Calculated properties

ZnRhCaSr (R3m) | r2SCAN+rVV10 | calculated VBM–CBM gap 0.00 eV
Pu₂AgKS₄ (Cmcm) | HSE | calculated VBM–CBM gap 1.76 eV